Simulation summary

At the DFT-PBEsol level, Ta₂Co₂AlSb in I4̄2d shows a V/N of 16 Å3/atom. At the DFT (r2SCAN) level, NaBrO₃ (sodium bromate) in P2₁3 shows a vibrational free energy F_vib at T = 50 K of 60 meV/atom, a vibrational free energy F_vib at T = 100 K of 57 meV/atom, a vibrational free energy F_vib at T = 200 K of 43 meV/atom, a vibrational free energy F_vib at T = 298 K of 21 meV/atom, a vibrational free energy F_vib at T = 600 K of -84 meV/atom and a vibrational free energy F_vib at T = 1000 K of -279 meV/atom.